| Compound | Symmetry | Method | Result |
|---|---|---|---|
| AlZnPd2La | P4/nmm | r²SCAN | imaginary part of the dielectric constant due to interband transitions at 3 eV 6.8; imaginary part of the dielectric constant due to interband transitions at 5 eV 5.1 |
| La3TaPd12 | P4/mmm | r²SCAN | imaginary part of the dielectric constant due to interband transitions at 3 eV 22; imaginary part of the dielectric constant due to interband transitions at 5 eV 12 |
| Sn4Ni | P4/mmm | r²SCAN | imaginary part of the dielectric constant due to interband transitions at 3 eV 13; imaginary part of the dielectric constant due to interband transitions at 5 eV 4.6 |
| Pd6S | P-31c | r²SCAN | imaginary part of the dielectric constant due to interband transitions at 0.5 eV 65; imaginary part of the dielectric constant due to interband transitions at 0.75 eV 47; imaginary part of the dielectric constant due to interband transitions at 1 eV 44; imaginary part of the dielectric constant due to interband transitions at 1.25 eV 39; imaginary part of the dielectric constant due to interband transitions at 1.5 eV 28; imaginary part of the dielectric constant due to interband transitions at 2 eV 20 |
| Al7Ir4Mg3 | C2/m | r²SCAN | imaginary part of the dielectric constant due to interband transitions at 3 eV 9.9; imaginary part of the dielectric constant due to interband transitions at 5 eV 9.7 |